Calculated properties

Au2CLa6 (space group P2_1/c) / r2SCAN / Vzz at the C nucleus 0.22 ×10²¹ V/m² / η of the EFG at C 0.30
barium germanate (BaGeO3) (space group P-1) / r2SCAN shifted to the HSE06 gap / direct absorption onset at α = 1 μm⁻¹ 5.48 eV / calculated E_onset − Eg 0.30 eV / direct absorption onset at α = 10 μm⁻¹ 6.37 eV / absorption coefficient at 589 nm from direct transitions 0.00 per μm / limiting efficiency of a 0.5-micrometre-thick solar cell based on the direct absorption spectrum 0.0 %
AlFeNi14 (space group Amm2) / r2SCAN / net magnetization 0.74 Bohr magnetons per atom
Br3GeIn (space group Cmcm) / r2SCAN+rVV10 / energy above the convex hull 176 meV atom⁻¹ / cohesive energy of the solid 2.86 eV per atom / theoretical density 4.80 g/cm³
K4P4S12Si (space group C2/c) / r2SCAN+rVV10 / V/N 25.2 Å³ per atom
O6ReSr2Zn (space group I4/m), T = 300 K / r2SCAN / intragrain lattice thermal conductivity along a for a grain size of 100 nm 1.8 W/m-K / lattice thermal conductivity along the b axis within a single 100 nm grain 1.8 W/m-K / lattice thermal conductivity along the c axis within a single 100 nm grain 2.0 W/m-K
BiAl2SbO8 (space group Cmmm), at 300 K / r2SCAN / median phonon mean free path for heat conduction 78 nm / median vg of heat-carrying phonons 3.7 km/s / thermal-conductivity-weighted median phonon lifetime 18 ps
Dion–Jacobson NdO7RbTa2 (space group P4/mmm), (100) facet, outermost layer RbNdO2, subsurface Ta2O5, from the bulk band edges / r2SCAN (remark: 4f levels left out) / CBM depth below vacuum 2.02 eV
CdTe2Zn (space group I-42d) / r2SCAN+rVV10 and r2SCAN (remark: signs depend on the cell's orientation) / piezoelectric charge constant (d14) 1.6 pC/N / piezoelectric charge constant (d36) 1.0 pC/N
K5CoO2Te (space group P4/mmm) / HSE06 / calculated lowest direct bandgap 2.23 eV / calculated band-gap energy (incl. SOC) 2.20 eV
CInMnMo (space group P-3m1) / r2SCAN / interband ε2 at 3 eV 19 / interband ε2 at 5 eV 14
Na3Sc2Te6Y (space group C2/m) / r2SCAN+rVV10 / formation energy from the elements -1.46 eV per atom
CsNpTe2 (space group R-3m) / r2SCAN+rVV10 / effective mass of electrons 0.44 m0
Zr3Rh on amorphous Al2O3 / r2SCAN (remark: a learned potential made the glass; this method failed a lab check: effective work function on HfO₂) / effective gate work function φm,eff 3.73 eV
Bi4SSeTe4 (space group Cm) / HSEsol / calculated VBM–CBM gap 1.06 eV
InLi3O8P2 (space group C2/m) / r2SCAN / energy above the convex hull 19 meV atom⁻¹ / cohesive energy of the solid 5.04 eV per atom / theoretical density 3.81 g/cm³
Ba3Se7Th (space group Imm2), T = 300 K / r2SCAN+rVV10 / lattice contribution to the thermal conductivity 1.5 W/m-K / isotopically pure κph 1.5 W/m-K / phonon thermal conductivity for a grain size of 100 nm 1.1 W/m-K / lattice thermal diffusivity 1.2 mm²/s / CV per unit volume 1.28 MJ/(m³ K) / heat-capacity-weighted mean anharmonic linewidth relative to frequency (%) 1.8
α-V2O5 (space group Pmmn), +0.75% shear strain between [010] and [100] / r2SCAN / min. optical phonon freq. at Γ (imag. as negative) 66.13 cm^-1 / mean high-frequency relative permittivity 5.010 / n∞ (orientational average) 2.238; vs experiment: unstrained V2O5 (Pmmn): electronic permittivity 4, refractive index 2.42
BaMnS3 (space group Pnma) / r2SCAN shifted to the HSE06 gap / static index of refraction (electronic only) 3.05 / high-frequency dielectric constant 9.32 / refractive index at 589 nm 3.46 / optical birefringence (λ → ∞) 0.356 / 589 nm birefringence 0.754 / direct absorption onset at α = 1 μm⁻¹ 1.26 eV
CoPdF6 (space group R-3) / GW (G₀W₀@HSE06) / calculated lowest direct bandgap 2.78 eV / calculated band-gap energy (incl. SOC) 2.68 eV / energy separation between the spin-up and spin-down valence band maxima 1.55 eV / CBM splitting between the two spin channels 0.06 eV / Z_VBM 0.62 / spectral weight of the quasiparticle peak at the CBM 0.72
AlCuN4Si2 (space group I-4), (103) facet / r2SCAN (remark: may be polar) / surface energy 2.74 J m-2
LiTi6N8 (space group Fm-3m) / r2SCAN / difference in %R between polarizations (λ = 633 nm) 0 points / imaginary part of the interband dielectric function averaged over 800–2500 nm 2.0 / average C_abs/V of a small sphere in water (λ = 700–1350 nm) 12.0 μm² per μm³ / average C_abs/V of a small sphere in water (λ = 400–700 nm) 11.5 μm² per μm³
AgHg2InTe4 (space group I-42m) / GW (G₀W₀@HSE06) / calculated VBM–CBM gap 0.59 eV
Ge2MgSm2 (space group P4/mbm) / r2SCAN / N(EF) 0.30 per eV per atom